First-principles data

Formula, Space group, Theory, Theoretical extension of empty surface states into the gap from the conduction band edge [eV], Theoretical extent of occupied surface states into the band gap [eV], Theoretical total in-gap energy width of surface states [eV]
tetragonal CuLaOTe, "P4/nmm, tetragonal", a search for surface states (r2SCAN+rVV10), 0.00, 0.33, 0.33